Compound & Space group & Theory & Result \\
\hline
Ta₃Sb & Pm3̄m & rev-vdW-DF2 & unit cell volume (Z = 1) 73.53 Å³; volume per atom 18.38 Å³ \\
InAsO₄ & C222₁ & r²SCAN+D3(BJ)-ATM & unit cell volume (Z = 4) 339.5 Å³ \\
TlCuCd₂Sb₂S₆ & I4̄2m & r²SCAN & unit cell volume 1216 Å³; number of atoms in the cell 48 \\
Al₂ClF₅ & I4/mmm & GGA-PBEsol & unit cell volume (Z = 2) 214.9 Å³ \\